r²SCAN run on VW8O25 (space group P2, monoclinic) finished: unit cell volume = 467.8 Å³, number of formula units Z = 1, volume per atom = 13.76 Å³
PBEsol run on TlAsS2 (space group R3m, rhombohedral) finished: conventional cell volume (hexagonal axes, Z = 3) = 265.8 Å³
PET-OMAD-S+D3(BJ) (machine-learned potential) run on LiAgAlGaS4 (space group I-4) finished: unit cell volume = 311.8 Å³, number of formula units Z = 2, volume per atom = 19.49 Å³
r²SCAN run on CrGa5 (space group P-1, triclinic) finished: conventional cell volume (24 atoms) = 433.2 Å³